{"compound": "La3MnWO6S3", "space_group": "P63/m", "method": "r2SCAN", "5d orbital population per La atom (occupied states)": 1.2, "barycentre of the filled part of the La 5d band referenced to the valence band edge Ev [eV]": -4.09, "4f orbital population per La atom (occupied states)": 0.2, "barycentre of the filled part of the La 4f band referenced to the valence band edge Ev [eV]": -3.08, "3d orbital population per Mn atom (occupied states)": 5.3, "barycentre of the filled part of the Mn 3d band referenced to the valence band edge Ev [eV]": -3.45}
{"compound": "Pb₃Cs₄F₁₀", "space_group": "I4/mmm", "method": "r2SCAN", "5p orbital population per Cs atom (occupied states)": 5.9, "barycentre of the filled part of the Cs 5p band referenced to the valence band edge Ev [eV]": -8.01, "6s orbital population per Pb atom (occupied states)": 1.9, "barycentre of the filled part of the Pb 6s band referenced to the valence band edge Ev [eV]": -5.69, "6p orbital population per Pb atom (occupied states)": 0.7, "barycentre of the filled part of the Pb 6p band referenced to the valence band edge Ev [eV]": -4.68}
{"compound": "PbO", "space_group": "Fmm2", "method": "r2SCAN+rVV10", "6s orbital population per Pb atom (occupied states)": 1.7, "barycentre of the filled part of the Pb 6s band referenced to the valence band edge Ev [eV]": -6.03, "6p orbital population per Pb atom (occupied states)": 1.2, "barycentre of the filled part of the Pb 6p band referenced to the valence band edge Ev [eV]": -2.57, "2p orbital population per O atom (occupied states)": 4.9, "barycentre of the filled part of the O 2p band referenced to the valence band edge Ev [eV]": -2.29}
{"compound": "AlBeNa₄Si₄O₁₂Cl", "space_group": "I4̄", "method": "r2SCAN", "3p orbital population per Al atom (occupied states)": 0.7, "barycentre of the filled part of the Al 3p band referenced to the valence band edge Ev [eV]": -3.55, "3p orbital population per Si atom (occupied states)": 0.9, "barycentre of the filled part of the Si 3p band referenced to the valence band edge Ev [eV]": -4.17, "2p orbital population per O atom (occupied states)": 5.2, "barycentre of the filled part of the O 2p band referenced to the valence band edge Ev [eV]": -2.42}
{"compound": "CuZnAuF6", "space_group": "C2/c", "method": "r2SCAN", "3d orbital population per Cu atom (occupied states)": 9.1, "barycentre of the filled part of the Cu 3d band referenced to the valence band edge Ev [eV]": -1.82, "3d orbital population per Zn atom (occupied states)": 9.9, "barycentre of the filled part of the Zn 3d band referenced to the valence band edge Ev [eV]": -4.34, "5d orbital population per Au atom (occupied states)": 9.2, "barycentre of the filled part of the Au 5d band referenced to the valence band edge Ev [eV]": -2.23}
{"compound": "W₂CuTmO₈", "space_group": "P2/c", "method": "r2SCAN", "2p orbital population per O atom (occupied states)": 4.9, "barycentre of the filled part of the O 2p band referenced to the valence band edge Ev [eV]": -5.17}
{"compound": "CrWLa₂C₃", "space_group": "Cm", "method": "r2SCAN", "5d orbital population per La atom (occupied states)": 2.2, "4f orbital population per La atom (occupied states)": 0.2, "mean energy of the filled lanthanum 4f states measured from the Fermi level [eV]": -2.01, "5d orbital population per W atom (occupied states)": 4.6, "3d orbital population per Cr atom (occupied states)": 4.9, "mean energy of the filled chromium 3d states measured from the Fermi level [eV]": -2.40}
{"compound": "Ga₄ZnPd₃Y₂", "space_group": "P4̄m2", "method": "r2SCAN", "4d orbital population per Y atom (occupied states)": 1.9, "mean energy of the filled yttrium 4d states measured from the Fermi level [eV]": -2.30, "4d orbital population per Pd atom (occupied states)": 9.3, "mean energy of the filled palladium 4d states measured from the Fermi level [eV]": -3.58, "3d orbital population per Zn atom (occupied states)": 9.9, "mean energy of the filled zinc 3d states measured from the Fermi level [eV]": -7.46}
{"compound": "Bi₂Ag₃Pd₄", "space_group": "P3̄m1", "method": "r2SCAN", "4d orbital population per Pd atom (occupied states)": 9.5, "mean energy of the filled palladium 4d states measured from the Fermi level [eV]": -2.67, "4d orbital population per Ag atom (occupied states)": 9.8, "mean energy of the filled silver 4d states measured from the Fermi level [eV]": -4.72, "6s orbital population per Bi atom (occupied states)": 1.8, "mean energy of the filled bismuth 6s states measured from the Fermi level [eV]": -11.24}
{"compound": "ZrCoKS₃", "space_group": "P2₁/m", "method": "r2SCAN", "3p orbital population per K atom (occupied states)": 6.0, "barycentre of the filled part of the K 3p band referenced to the valence band edge Ev [eV]": -14.42, "3d orbital population per Co atom (occupied states)": 7.7, "barycentre of the filled part of the Co 3d band referenced to the valence band edge Ev [eV]": -2.29, "4d orbital population per Zr atom (occupied states)": 2.7, "3p orbital population per S atom (occupied states)": 4.8}
{"compound": "ordered Sr₁.₂₅Ca₀.₇₅Si", "space_group": "Pm", "method": "r2SCAN", "3p orbital population per Si atom (occupied states)": 4.4, "barycentre of the filled part of the Si 3p band referenced to the valence band edge Ev [eV]": -0.86}
{"compound": "Ni2Cu3Al3", "space_group": "P-1", "method": "r2SCAN", "3d orbital population per Ni atom (occupied states)": 9.0, "mean energy of the filled nickel 3d states measured from the Fermi level [eV]": -2.12, "3d orbital population per Cu atom (occupied states)": 9.7, "mean energy of the filled copper 3d states measured from the Fermi level [eV]": -3.70, "3p orbital population per Al atom (occupied states)": 2.6, "mean energy of the filled aluminum 3p states measured from the Fermi level [eV]": -4.36}